| compound | space group | theory | remark | result |
|---|---|---|---|---|
| Hf3ZrO8 | P-4m2 | LDA | - | unit cell volume 128.1 Å³; number of formula units Z 1 |
| Ge2Y2Te5 | P-3m1 | LDA | - | volume of the conventional unit cell (9 atoms) 263.7 Å³ |
| YbIn2O4 | C2/m, no. 12 | PBEsol | doubtful: it relaxed to a cell whose proportions differ from the given one's by over 8% | unit cell volume (14 atoms) 201.0 Å³ |
| C6H8B2Se4 | P-1, no. 2 | HSE06+D3 | - | unit cell volume 298.2 Å³; number of formula units Z 1 |
| W3VS8 | Pmm2, no. 25 | r²SCAN+D3(BJ) | - | volume of the unit cell (Z = 1) 212.3 Å³ |
| La5SbTe4 | I4/m, no. 87 | r²SCAN+rVV10 | - | unit-cell volume (Z = 2) 678.8 Å³ |
| Pt2Pd3Cu | P4/mmm, no. 123 | HISS | - | unit cell volume 86.65 Å³; number of formula units Z 1 |
| Zr4N2SbS | P-6m2, no. 187 | PBEsol | - | unit-cell volume 125.8 Å³; number of atoms in the cell 8; volume per atom 15.73 Å³ |
| InGeSb | P63mc, no. 186 | PBEsol | - | cell volume 153.4 Å³; number of formula units Z 2; volume per atom 25.56 Å³ |
| LaPt2Al3 | P6/mmm, no. 191 | r2SCAN | - | unit cell volume 111.5 Å³; number of formula units Z 1 |
| AgLiCl2 | R-3m, no. 166 | PBEsol | - | unit cell volume (hexagonal axes, 12 atoms) 222.6 Å³ |
| Mg4CdTe5 | R3m | TM | - | volume of the unit cell (hexagonal axes) 1001 Å³; number of atoms in the cell 30 |
| Tc2O3F2 | P-1, no. 2 | r2SCAN | - | conventional cell volume 163.2 Å³; number of formula units Z 2 |
| Na6HCl5 | C2/m, no. 12 | r2SCAN | - | volume of the conventional unit cell 505.0 Å³; number of formula units Z 2; volume per atom 21.04 Å³ |
| Zr4TaN4 | I4/m, no. 87 | SCAN | - | conventional cell volume 231.9 Å³; number of atoms in the cell 18 |
| FeSi-type ruthenium monosilicide | P213, no. 198 | MACE-MPA-0 (machine-learned potential) | - | volume of the unit cell (Z = 4) 105.3 Å³; volume per atom 13.16 Å³ |
| MgVBe2 | P21/m | r2SCAN | - | volume of the conventional unit cell (Z = 12) 624.5 Å³; volume per atom 13.01 Å³ |
| B2 thulium monoantimonide | - | r²SCAN+rVV10 | - | unit cell volume (2 atoms) 51.72 Å³; volume per atom 25.86 Å³ |
| Sc3Ru3AlGe2 | P-62m, no. 189 | r2SCAN | - | volume of the unit cell 144.4 Å³; number of atoms in the cell 9 |
| SnZrF6 | P2/c, no. 13 | rev-vdW-DF2 | - | volume of the conventional unit cell 220.0 Å³; number of atoms in the cell 16; volume per atom 13.75 Å³ |
| LaAgPb | P63mc, no. 186 | PBEsol | - | unit-cell volume (6 atoms) 158.8 Å³ |
| indium orthoarsenate | Cmcm, no. 63 | WC | - | unit-cell volume 315.6 Å³; number of formula units Z 4; volume per atom 13.15 Å³ |
| LaNiGeN | P4/nmm, no. 129 | MACE-MPA-0 (machine-learned potential) | - | volume of the unit cell (Z = 2) 130.3 Å³ |
| Y2N | I41/amd, no. 141 | vdW-DF-cx | - | unit-cell volume (12 atoms) 242.4 Å³ |
| 2H-gallium(III) antimonide | - | PBE+D3(BJ) | - | unit cell volume (Z = 2) 115.1 Å³; volume per atom 28.78 Å³ |
| Cd4BeTe5 | I-4, no. 82 | B3LYP | - | conventional cell volume (20 atoms) 675.8 Å³ |
| Co7In | Fm-3m, no. 225 | r2SCAN | - | unit cell volume (Z = 4) 386.4 Å³; volume per atom 12.08 Å³ |
| Pt2InGa | Pmmn | r2SCAN | - | unit cell volume (8 atoms) 147.0 Å³; volume per atom 18.37 Å³ |
| TiRhAu | C2/c, no. 15 | SG4 | - | volume of the unit cell (Z = 4) 182.5 Å³ |
| trinickel silicide | I4/mmm, no. 139 | GFN1-xTB (tight binding) | doubtful: it relaxed to a cell whose proportions differ from the given one's by over 8% | volume of the conventional unit cell (8 atoms) 102.1 Å³ |
| cadmium carbodiimide | R-3m, no. 166 | TM | - | unit cell volume (hexagonal axes, Z = 3) 158.8 Å³; volume per atom 13.23 Å³ |
| RbCuCoF7 | Pm | r²SCAN+U | - | volume of the conventional unit cell (Z = 2) 270.8 Å³ |